First-principles data

Calculations on a silicon substitutional on antimony in orthorhombic lanthanum nickel antimonide La5Ni2Sb (Fmmm) (1 out of 4) with HSE06 (remark: doubtful: it includes the strain energy of another functional's geometry) yield a substitutional energy of 1.3 eV. With r²SCAN, we obtain for Cu substituting for Pd in Pd2AuAl (P4/mmm) (1 in 16) a substitutional energy of 1.0 eV. With PET-OMat-S (machine-learned potential), we obtain for a zirconium substitutional on tantalum in orthorhombic intermetallic TaNbWMo (Cmm2) (1 out of 9) a substitutional energy of 0.7 eV. With SevenNet-0 (machine-learned potential), we obtain for a lithium substitutional on platinum (site 2 of 2) in D022 VPt3 (I4/mmm) (1 out of 24) a substitutional energy of -0.4 eV. Calculations on a lead substitutional on germanium (site 3 of 3) in triclinic K2Cu3Ge5O14 (P-1) (1 out of 5) with MS0 (remark: doubtful: it includes the strain energy of another functional's geometry) yield a substitutional energy of 3.8 eV. Calculations on an antimony substitutional on tin (10-fold site) in rhombohedral intermetallic Au7In6Sn2 (R3) (1 out of 4) with HSE06 (remark: doubtful) yield a substitutional energy of -0.2 eV. With PET-OMat-S (machine-learned potential), we obtain for Ge substituting for Ga in a sheet of GaSF (1 in 12) a substitutional energy of 1.8 eV. Calculations on a palladium substitutional on cobalt in tetragonal ZrCo2BSi (I4mm) (1 out of 10) with r²SCAN yield a substitutional energy of 0.4 eV. With r²SCAN, we obtain for an antimony substitutional on zinc (site 2 of 2) in willemite (zinc silicate) (1 out of 12) a substitutional energy of 4.1 eV. Calculations on Pt substituting for Co (next to 4 Al, 4 Co and 4 Ta) in Ta2Co3Al3 (P-4m2) (1 in 12) with PBEsol yield a substitutional energy of -1.1 eV. With SevenNet-0 (machine-learned potential), we obtain for N substituting for O in Zn2BiSbO6 (R-3) (1 in 18) a substitutional energy of 3.8 eV. Calculations on Y substituting for Sc in ScIn3S6 (P21/m) (1 in 4) with HSE06 (remark: doubtful: it includes the strain energy of another functional's geometry) yield a substitutional energy of -1.0 eV. With PBEsol, we obtain for Ge substituting for As (site 2 of 2) in In3N2As (P3m1) (1 in 6) (remark: doubtful) a substitutional energy of 0.5 eV. With SevenNet-0 (machine-learned potential), we obtain for F substituting for O in Ti3Cu3O (Fd-3m) (1 in 4) a substitutional energy of 2.0 eV. With HSE06, we obtain for a germanium substitutional on gallium in rock-salt gallium(II) telluride (1 out of 27) a substitutional energy of 0.5 eV. With PET-OMat-S (machine-learned potential), we obtain for Ag substituting for Au in TmNi4Au (F-43m) (1 in 4) a substitutional energy of 0.5 eV.